## InGa<sub>2</sub>Te<sub>3</sub> (space group C2/m, no. 12), Ga vacancy defect, 4i site at (0.24, 0, 0.29)
r2SCAN+rVV10 with HSE06 band edges results
remark: further charges may be stable
free-to-bound emission linewidth at 300 K (hole capture in charge state -2): 0.34 eV

## Y<sub>2</sub>MoO<sub>3</sub>(SeO<sub>3</sub>)<sub>3</sub> (space group P-1, no. 2), N at the O position, 2i site at (0.08, 0.6, 0.38)
r2SCAN with HSE06 band edges results
free-to-bound emission linewidth at 300 K (electron capture in charge state 0): 0.62 eV

## La<sub>2</sub>O<sub>2</sub>Te (lanthanum oxytelluride) (space group I4/mmm, no. 139), Te vacancy defect
r2SCAN with HSE06 band edges results
remark: further charges may be stable
free-to-bound emission linewidth at 300 K (hole capture in charge state +1): 0.36 eV

## GaVO4 (space group C2/m), F on O's site, site 4i at 0.37 0 0.3
r2SCAN with HSE06 band edges results
remark: further charges may be stable
free-to-bound emission linewidth at 300 K (hole capture in charge state 0): 0.62 eV

## sodalite-type Mg<sub>4</sub>P<sub>6</sub>N<sub>12</sub>S, Li at the Mg position
r2SCAN with HSE06 band edges results
remark: further charges may be stable
free-to-bound emission linewidth at 300 K (electron capture in charge state 0): 0.60 eV

## SrO<sub>2</sub> (strontium peroxide) (space group C2/c, no. 15), interstitial H
r2SCAN with HSE06 band edges results
free-to-bound emission linewidth at 300 K (electron capture in charge state 0): 0.64 eV

## Ca<sub>5</sub>SeS<sub>4</sub> (space group C2/m, no. 12), Ca vacancy defect, 2a site at (0, 0, 0)
r2SCAN with HSE06 band edges results
free-to-bound emission linewidth at 300 K (electron capture in charge state -1): 0.37 eV

## Si<sub>2</sub>Se<sub>3</sub>S (space group Cm, no. 8), S vacancy defect
r2SCAN+rVV10 with HSE06 band edges results
free-to-bound emission linewidth at 300 K (hole capture in charge state -1): 0.40 eV

## BaIn2O4 (space group P21/c), Mg on In's site, site 4e at 0.08 0.24 0.19
r2SCAN with HSE06 band edges results
remark: further charges may be stable
free-to-bound emission linewidth at 300 K (electron capture in charge state 0): 0.48 eV

## alpha-lithium orthoborate, Si at the B position
r2SCAN with HSE06 band edges results
free-to-bound emission linewidth at 300 K (hole capture in charge state -1): 1.00 eV

## Ba<sub>5</sub>P<sub>2</sub>O<sub>2</sub> (space group Ima2, no. 46), O vacancy defect, 4a site at (0, 0, 0.4)
r2SCAN+rVV10 with HSE06 band edges results
free-to-bound emission linewidth at 300 K (electron capture in charge state +2): 0.35 eV

## RbYO<sub>2</sub> (space group R-3m, no. 166), N at the O position
r2SCAN with HSE06 band edges results
free-to-bound emission linewidth at 300 K (electron capture in charge state 0): 0.60 eV

## LaAgOS (lanthanum silver oxysulfide) (space group P4/nmm, no. 129), O vacancy defect
r2SCAN with HSE06 band edges results
remark: further charges may be stable; The perfect crystal gains by a distortion that a defect or a carrier set off in another calculation, so it is probably unstable at 0 K, and these numbers are for the undistorted form
free-to-bound emission linewidth at 300 K (hole capture in charge state +1): 0.43 eV

## SrCuTeF (space group P4/nmm, no. 129), F vacancy defect
r2SCAN with HSE06 band edges results
free-to-bound emission linewidth at 300 K (electron capture in charge state +1): 0.40 eV

## Mg<sub>2</sub>SnSiP<sub>4</sub> (space group I-4, no. 82), Sb at the Sn position
r2SCAN with HSE06 band edges results
free-to-bound emission linewidth at 300 K (hole capture in charge state 0): 0.30 eV

## Hf<sub>3</sub>O<sub>3</sub>N<sub>2</sub> (space group Cm, no. 8), N vacancy defect, 2a site at (0.82, 0, 0.06)
r2SCAN with HSE06 band edges results
remark: further charges may be stable
free-to-bound emission linewidth at 300 K (hole capture in charge state +1): 0.52 eV

## SrSi<sub>6</sub>N<sub>8</sub> (space group Imm2, no. 44), Si vacancy defect, 4d site at (0, 0.37, 0.49)
r2SCAN with HSE06 band edges results
free-to-bound emission linewidth at 300 K (electron capture in charge state -1): 0.65 eV

## Cu<sub>2</sub>Al<sub>2</sub>TeS<sub>3</sub> (space group C2, no. 5), vanadium at the Cu position
r2SCAN with HSE06 band edges results
free-to-bound emission linewidth at 300 K (hole capture in charge state 0): 0.41 eV

## YSc<sub>3</sub>O<sub>6</sub> (space group P2<sub>1</sub>/m, no. 11), Mg at the Y position
r2SCAN with HSE06 band edges results
free-to-bound emission linewidth at 300 K (electron capture in charge state 0): 0.66 eV

## orthorhombic MgSiN2 (space group Pna21), interstitial N
r2SCAN with HSE06 band edges results
remark: further charges may be stable
free-to-bound emission linewidth at 300 K (electron capture in charge state 0): 0.74 eV

## SrNH (strontium imide) (space group Pnma, no. 62), H vacancy defect
r2SCAN with HSE06 band edges results
free-to-bound emission linewidth at 300 K (electron capture in charge state 0): 0.52 eV

## Sr<sub>2</sub>TeF<sub>2</sub> (space group I4/mmm, no. 139), F-on-Te antisite defect
r2SCAN with HSE06 band edges results
free-to-bound emission linewidth at 300 K (hole capture in charge state 0): 0.48 eV

## wurtzite magnesium telluride, N at the Te position
r2SCAN+rVV10 with HSE06 band edges results
free-to-bound emission linewidth at 300 K (electron capture in charge state 0): 0.50 eV

## SrAs<sub>2</sub>O<sub>6</sub> (space group P-31m, no. 162), native As interstitial
r2SCAN with HSE06 band edges results
free-to-bound emission linewidth at 300 K (hole capture in charge state +2): 0.80 eV